First-principles data

## Li$_2$Au$_5$Cd [I4/mmm]
DFT-r2SCAN results
⟨q$_{Bader}$⟩(Li): 0.88 e
⟨q$_{Bader}$⟩(Au): -0.43 e
⟨q$_{Bader}$⟩(Cd): 0.39 e